C$_{10}$H$_{16}$ClN$_3$O$_3$ (space group P-1); r²SCAN+rVV10; effective electron mass at 14° to the b* axis: 11 m0; effective mass of electrons at an angle of 7° to the crystallographic c axis: 37 m0
NbW3 (space group Fm-3m); r²SCAN; reflectivity (450 nm): 52 %; reflectivity (550 nm): 53 %; reflectivity (633 nm): 60 %; reflectivity (650 nm): 61 %
Sr$_2$Fe$_2$O$_5$ (space group Pbcm); r²SCAN+U shifted to the HSE06 gap; long-wavelength refractive index: 2.04; optical dielectric constant: 4.15; refractive index at 589 nm: 2.12; double refraction at long wavelengths: 0.042; birefringence (λ = 589 nm): 0.049; Abbe value: 17
TiNb$_7$ (space group P4/mmm); PBEsol+DMFT; largest screened d-shell local moment in the paramagnetic phase: 0.306 μ_B; highest instantaneous on-site magnetic moment of the d electrons: 1.756 μ_B; quasiparticle mass renormalization: 1.149
PdP3O9 (space group P-1), at 600 K; r²SCAN; lattice thermal conductivity κ$_L$ in the a direction: 2.1 W/m-K; LTC along the b-axis: 2.2 W/m-K; c-axis lattice thermal conductivity: 2.6 W/m-K
cotunnite-type strontium dihydride, (100) facet, H termination above H and Sr, from the bulk band edges; r²SCAN; VBM depth below vacuum: 5.44 eV
Na2BaMg(PO4)2 (space group P-3), (0001) surface, ending in half a plane of Ba over O; r²SCAN; change in distance of the outermost Ba atoms from the slab midplane on relaxation: -0.15 Å
LuFeNO (space group P4/mmm); PET-OMat-S (machine-learned potential); VRH shear modulus G: 94.71 GPa; Hill-averaged Young's modulus: 236.4 GPa; stiffness matrix element C11: 262.9 GPa; stiffness matrix element C12: 76.06 GPa; stiffness matrix element C13: 88.10 GPa; stiffness matrix element C33: 409.6 GPa